tetragonal BaLa2CuO5 (space group I4cm, no. 108) / r²SCAN+U / unit cell volume (Z = 4): 551.9 Å³ / volume per atom: 15.33 Å³
Hf4Sn3B4 (space group R3m) / r2SCAN / unit cell volume (hexagonal axes, Z = 3): 516.8 Å³
tetragonal BaCuZnAs2 (space group I-4m2, no. 119) / MS-B86bl / unit cell volume (Z = 2): 218.6 Å³ / volume per atom: 21.86 Å³
rhombohedral TiNbCAl (space group R3m, no. 160) / PET-MAD-S 1.6 (machine-learned potential) / unit cell volume (hexagonal axes): 170.7 Å³ / number of atoms in the cell: 12 / volume per atom: 14.23 Å³
cubic SrSnO3 (space group Pm-3m) / optB86b-vdW / unit cell volume: 68.09 Å³ / number of atoms in the cell: 5
PtTiF7 (space group C2/c) / HSE06+D3 / unit cell volume (Z = 8): 972.0 Å³ / volume per atom: 13.50 Å³
YPdCuZn (space group R3m) / r2SCAN / unit cell volume (hexagonal axes): 216.8 Å³ / number of formula units Z: 3
t-BaSnF4 / r2SCAN / unit cell volume: 208.7 Å³ / number of atoms in the cell: 12
monoclinic LiBa2AlO4 (space group P2_1, no. 4) / r2SCAN / unit cell volume (Z = 2): 245.0 Å³
monoclinic Se2PtS6 (space group C2/m, no. 12) / r²SCAN+D3(BJ) / unit cell volume (Z = 2): 374.1 Å³
tetragonal C3Si5 (space group P-4m2, no. 115) / LDA / unit cell volume: 95.68 Å³ / number of formula units Z: 1
monoclinic Nb3W2 (space group C2/m, no. 12) / PBEsol / unit cell volume: 332.5 Å³ / number of formula units Z: 4
rhombohedral Cd2Zn3S3Se2 (space group R3m, no. 160) / SevenNet-0 (machine-learned potential) / unit cell volume (hexagonal axes, 30 atoms): 718.3 Å³
tetragonal CsCd4P2As (space group P4/mmm, no. 123) / r²SCANh / unit cell volume (Z = 1): 215.8 Å³ / volume per atom: 26.97 Å³
orthorhombic BaScAgTeSe2 (space group Cmc2_1, no. 36) / r²SCAN+D3(BJ)-ATM / unit cell volume (Z = 4): 646.0 Å³
beta-Sn (space group I41/amd) / PET-OMat-S (machine-learned potential) / unit cell volume (4 atoms): 113.9 Å³
CoNi2In3 (space group P-3m1) / PBEsol / unit cell volume (Z = 1): 88.89 Å³
monoclinic Ac(CN2)Br (space group P2_1/m, no. 11) / r2SCAN / unit cell volume (10 atoms): 184.3 Å³
CaSb2S4 (space group R-3m) / SevenNet-l3i5+D3(BJ) (machine-learned potential) / unit cell volume (hexagonal axes): 485.7 Å³ / number of atoms in the cell: 21 / volume per atom: 23.13 Å³
rhombohedral Tl3AlF6 (space group R-3, no. 148) / r2SCAN / unit cell volume (hexagonal axes, Z = 3): 516.3 Å³
Mg3Ca (space group Fm-3m) / vdW-DF / unit cell volume: 422.9 Å³ / number of formula units Z: 4
tetragonal Li4SO (space group P4/mmm, no. 123) / PBEsol / unit cell volume (6 atoms): 68.46 Å³
tetragonal Na5Cl4Br (space group I4/mmm, no. 139) / PBE / unit cell volume: 485.1 Å³ / number of formula units Z: 2
tetragonal Cs2PdBr4 (space group P4/mmm, no. 123) / r2SCAN / unit cell volume (7 atoms): 300.6 Å³
rhombohedral Sr3Ge2C6H3 (space group R3m, no. 160) / PBEsol / unit cell volume (hexagonal axes): 611.1 Å³ / number of atoms in the cell: 42
monoclinic SnSi2O6 (space group C2, no. 5) / revTPSS / unit cell volume: 258.7 Å³ / number of formula units Z: 2 / volume per atom: 14.37 Å³
rhombohedral NaAlS2 (space group R-3m, no. 166) / r²SCAN+D3(BJ) / unit cell volume (hexagonal axes, 12 atoms): 209.1 Å³
Na2TaNbO6 (space group R3) / PBEsol / unit cell volume (hexagonal axes): 356.7 Å³ / number of formula units Z: 3 / volume per atom: 11.89 Å³
tetragonal Pt4GaSn (space group P4/mmm, no. 123) / PBEsol / unit cell volume: 106.2 Å³ / number of atoms in the cell: 6 / volume per atom: 17.70 Å³
tetragonal Ti3Ir2Au (space group P4/mmm, no. 123) / r2SCAN / unit cell volume (6 atoms): 93.60 Å³
2H-TaSe2 (space group P63/mmc) / r²SCAN+rVV10 / unit cell volume (6 atoms): 133.6 Å³ / volume per atom: 22.26 Å³
L12 Ni3Ge (space group Pm-3m, no. 221) / PBEsol / unit cell volume (4 atoms): 43.80 Å³